Computed values

formula & symmetry & method & result \\
\hline
Hf1 K1 N4 Ti2 & P2$_{1}$/m, monoclinic & r2SCAN & cell volume 190.9 Å³; number of formula units Z 2; volume per atom 11.93 Å³ \\
SiGa & I-4m2 & PET-MAD-S 1.6 (machine-learned potential) & unit cell volume (4 atoms) 67.00 Å³; volume per atom 16.75 Å³ \\
Co2HfGa & P4/mmm & r2SCAN & cell volume V 53.56 Å³; number of atoms in the cell 4; volume per atom 13.39 Å³ \\
Mg6 S1 Se4 Te1 & P3m1, trigonal & MACE-MPA-0 (machine-learned potential) & cell volume (12 atoms) 331.4 Å³ \\